Computed values

Cs2NiO3 (Cmcm, orthorhombic) was studied in r²SCAN, where its volume of the conventional unit cell (24 atoms) equals 531.6 Å³ and its volume per atom equals 22.15 Å³.

Within GGA-PBEsol, AlBiGa4P2Sb2 (Cm, monoclinic) is found to have a cell volume of 507.6 Å³ and a number of atoms in the cell of 20.

Within MACE-MPA-0 (machine-learned potential), Cu6Ni (P-1, triclinic) is found to have a volume of the conventional unit cell of 82.96 Å³ and a number of atoms in the cell of 7.

Within r2SCAN+rVV10, MgGa2SiN4 (Pmn21) is found to have a unit cell volume (Z = 2) of 174.9 Å³.

Within GGA-PBEsol, anatase (titania) is found to have a unit cell volume (12 atoms) of 136.2 Å³ and a volume per atom of 11.35 Å³.

Within GGA-PBEsol, CuFSbSr (P4/nmm, tetragonal) is found to have a conventional cell volume of 160.6 Å³, a number of formula units Z of 2 and a volume per atom of 20.07 Å³.

Ca4Nb2O9 (P-3m1) was studied in r²SCAN, where its unit-cell volume equals 211.7 Å³ and its number of formula units Z equals 1.

Within GGA-PBEsol, AcGa2 (P6/mmm) is found to have a cell volume V of 75.36 Å³, a number of formula units Z of 1 and a volume per atom of 25.12 Å³.

CaF12Sb2 (P-1, triclinic) was studied in r2SCAN+D3(BJ), where its cell volume V equals 217.8 Å³, its number of formula units Z equals 1 and its volume per atom equals 14.52 Å³.

Within r²SCAN, MgNb3Fe2Co2Al16 (P4/mmm) is found to have a volume of the conventional unit cell of 352.3 Å³, a number of atoms in the cell of 24 and a volume per atom of 14.68 Å³.

Within r²SCAN, V3MoIr2B4 (Pmm2) is found to have a unit cell volume (Z = 1) of 103.3 Å³.

Within GGA-PBEsol, AuLa2Pt3Sn4 (Amm2, orthorhombic) is found to have a conventional cell volume of 454.9 Å³ and a number of atoms in the cell of 20.

cubic tin(II) telluride was studied in PBEsol, at 300 K with vibrations, on the crystal relaxed again in that, where its unit cell volume (Z = 4) equals 252.8 Å³.

NRb (C2/m, monoclinic) was studied in r²SCAN, where its unit cell volume equals 204.2 Å³ and its number of atoms in the cell equals 8.

Within r²SCAN, PdSSe (P2_13, cubic) is found to have a conventional cell volume of 225.3 Å³, a number of atoms in the cell of 12 and a volume per atom of 18.78 Å³.

Within MACE-MPA-0 (machine-learned potential), BiKSe2 (R3m, rhombohedral) is found to have a unit cell volume (hexagonal axes, Z = 3) of 379.1 Å³ and a volume per atom of 31.59 Å³.

demicheleite-(I) (BiSI) (Pnma) was studied in r2SCAN+D4, where its unit cell volume (12 atoms) equals 377.3 Å³ and its volume per atom equals 31.44 Å³.

Within r2SCAN+rVV10, Ba4Co2S4I5 (I4/m) is found to have a volume of the conventional unit cell of 962.1 Å³, a number of atoms in the cell of 30 and a volume per atom of 32.07 Å³.

Ca3Se2Te (P-3m1, trigonal) was studied in LDA, where its volume of the unit cell equals 157.1 Å³ and its number of atoms in the cell equals 6.

Al2AsP (Pmc2_1, orthorhombic) was studied in PET-OMat-S (machine-learned potential), where its cell volume V equals 177.2 Å³ and its number of formula units Z equals 2.

AlCu6Ge (P4/mmm, tetragonal) was studied in GGA-PBEsol, where its cell volume V equals 96.92 Å³ and its number of atoms in the cell equals 8.

Within r²SCAN, AgAlCrTaVW (P4/nmm, tetragonal) is found to have a cell volume (12 atoms) of 183.5 Å³.

Within r²SCAN, I2LiRb (Pna2_1, orthorhombic) is found to have a unit-cell volume (16 atoms) of 665.4 Å³.

Within GGA-PBE, CeCo11Os (Imm2, orthorhombic) is found to have a cell volume (Z = 2) of 326.6 Å³ and a volume per atom of 12.56 Å³.